[r2SCAN+U+rVV10] MnIF2 in C2/m: Mn-projected spin moment magnitude from a calculation with spin-orbit coupling = 4.27 μ_B, total spin moment (SOC included) = 5.00 μB per formula unit
[r²SCAN] tetragonal Cu5ZnP in P4/mmm, no. 123: ρλ along the worst axis = 9.47 ×10⁻¹⁶ Ω m²
[HSE06+D3(BJ)] TaTe2 in P-6m2: electronic density of states near the Fermi level (within about 0.4 eV) = 0.611 states/eV per atom
[PBEsol + spin-orbit coupling] orthorhombic Sr2PdPt2 in Immm, no. 71: phonon energy at which the cumulative resistivity at 77 K reaches 50% of its total = 10 meV
[r²SCAN] tetragonal Ba4Sc3O10 in I4/mmm, no. 139: bulk elastic modulus = 111 GPa
[GGA-PBEsol] tetragonal MgGa6Al in P4/mmm, no. 123: E_form = -0.03 eV atom⁻¹
[r2SCAN+U+rVV10] monoclinic NH4VO(PO4)·H2O in P2_1, no. 4: principal EFG component Vzz at the N site = 1.47 ×10²¹ V/m², asymmetry parameter of the electric field gradient at N = 0.39, magnitude of the N quadrupole coupling constant = 0.725 MHz, highest NQR transition frequency for N = 0.615 MHz, principal EFG component Vzz at the V site = 6.49 ×10²¹ V/m², asymmetry parameter of the electric field gradient at V = 0.34
[GGA-PBEsol] tetragonal Ti5MoAu2 in P-4m2, no. 115: minimum optical phonon frequency ω_min at the Γ point (imaginary modes negative) = 95.71 1/cm, 300 K lattice-scattering resistivity in the basal plane = 38.47 μΩ cm, c-axis resistivity due to electron-phonon scattering at 300 K = 72.09 μΩ cm, λep = 0.336, electron mean free path (EMFP) at 300 K = 4.054 nm
[r²SCAN] Zn–Si–Sn–O glass (23 at.% Zn, 9.8 at.% Si, 8.2 at.% Sn and 59 at.% O) (remark: a learned potential made the glass): zero-frequency dielectric constant = 10.934
[r²SCAN] zinc sulfide (110) contacted by lutetium: interface energy = -2.60 J m-2
[r2SCAN with HSE06 band edges] trigonal Ag2InGaO4 in P-3m1, no. 164, point defect V(In), in equilibrium with the phases into which the crystal would decompose (remark: further charges may be stable): defect formation energy ΔHD,q (q = +1, EF = EV) = 4.95 eV, defect formation energy ΔHD,q (q = -1, EF = EV) = 5.89 eV, defect formation energy ΔHD,q (q = -2, EF = EV) = 6.36 eV, defect formation energy ΔHD,q (q = -3, EF = EV) = 7.47 eV
[r2SCAN+rVV10] orthorhombic Cd3SeS2 in Fdd2, no. 43: calculated energy gap = 1.32 eV
[r2SCAN with HSE06's opening] SiO2(amorphous)/HfO2(largely crystalline) with a layer of 50% Mg–50% U mixed oxide (remark: a learned potential made the glass): calculated band gap Eg of the slab = 2.583 eV
[r²SCAN] cubic ZrNi4Zn in F-43m, no. 216: mean CLTE (100 K) = 6.6 ppm/K, mean CLTE (200 K) = 9.6 ppm/K, mean CLTE (300 K) = 10.6 ppm/K, mean CLTE (400 K) = 10.9 ppm/K, mean CLTE (500 K) = 11.1 ppm/K, mean CLTE (700 K) = 11.4 ppm/K
[MACE-MPA-0 (machine-learned potential)] rhombohedral Hf2InN in R-3m, no. 166: elastic constant C44 = 58.35 GPa, Poisson's ratio from the Hill-averaged bulk and shear moduli = 0.299, longitudinal acoustic velocity (polycrystalline average) = 4.328 km s⁻¹, transverse wave speed cT in a polycrystalline solid = 2.316 km s⁻¹, Debye temperature ΘD from the average sound velocity = 300.9 K
[r²SCAN] La3PdCu3 in Imm2: Cu–Cu nearest-neighbor distance = 2.53 Å, dNN(Pd–Cu) = 2.55 Å, dNN(La–Cu) = 2.95 Å, dNN(La–Pd) = 2.96 Å
[r2SCAN+rVV10] La2Cr2Si2C in I4/mmm: E_form = -0.43 eV atom⁻¹
[r²SCAN] cubic NaPb2IO6 in Fm-3m, no. 225: mass density = 8.06 g/cm^3
[r²SCAN] Zn5SeS4 in P3m1: vibrational free energy at 50 K = 37 meV per atom, vibrational free energy at 100 K = 33 meV per atom, vibrational free energy at 200 K = 16 meV per atom, vibrational free energy at 298 K = -11 meV per atom, vibrational free energy at 600 K = -136 meV per atom, vibrational free energy at 1000 K = -361 meV per atom
[r²SCAN] tetragonal ZrV2Al5 in I4/mmm, no. 139: bulk elastic modulus = 103 GPa
[r2SCAN shifted to the HSE06 gap] monoclinic CaGe4O9 in C2, no. 5: real part of the refractive index at 589 nm with the electric field 10° off the a axis = 1.78, index of refraction for b-polarized light (589 nm) = 1.79, refractive index at 589 nm for light polarized nearly perpendicular to the ab plane = 1.80
[GGA-PBEsol] rutile SnO2, -1.5% uniaxial strain along [110]: E_strain = 3.123 meV per atom, axial stress under uniaxial loading (tensile positive) = -5.130 GPa
[r²SCAN] orthorhombic VW3Mo8 in Immm, no. 71: mean Bader charge on vanadium atoms = 0.81 e, mean Bader charge on tungsten atoms = -0.17 e, mean Bader charge on molybdenum atoms = -0.04 e
[r2SCAN+rVV10] TlNbOBr4 in C2: calculated lowest direct bandgap including spin-orbit interaction = 1.53 eV